DFT results

| compound | symmetry | case | functional | remark | result |
|---|---|---|---|---|---|
| cubic ordered In0.875Al0.125As | F-43m, cubic | Ni(In) center, crystallographic site 4a located at 0, 0, 0 | r2SCAN+rVV10 with HSE06 band edges | - | unpaired electrons (charge 0) 3; unpaired electrons (charge -1) 2 |
| tetragonal Al1 Mo2 V5 | I4/mmm, tetragonal | - | r2SCAN | metallic, and in good metals electrons carry most of the heat | bulk over shear modulus 2.46; longitudinal sound speed 6.75 km/s; transverse sound speed 3.46 km/s; mean sound speed 3.88 km/s; Debye temperature 480 K; minimum lattice thermal conductivity 1.3 W/(m K) |